Calculated properties

Cr3B4 [Immm] by HSEsol -> heat of formation -0.27 eV/atom; vs measured: formation enthalpy = -281.2 kJ/mol (orthorhombic, 298 K)
ZrCo8Zn3 [P3m1] by r2SCAN -> heat of formation -0.03 eV/atom
CsGeF3 [R3c] by PBEsol -> heat of formation -2.46 eV/atom
NaGeAsO5 [C2/c] by r2SCAN -> heat of formation -1.65 eV/atom
C3H8AgN5S3 [C2/c] by r2SCAN+rVV10 -> heat of formation -0.18 eV/atom
Mg2IrAu [I4/mmm] by r2SCAN -> heat of formation -0.47 eV/atom
HfAuAg4 [F-43m] by SCAN (remark: doubtful: it includes the strain energy of another functional's geometry) -> heat of formation 0.07 eV/atom
CoPt7Si2 [I4/mmm] by PBEsol -> heat of formation -0.45 eV/atom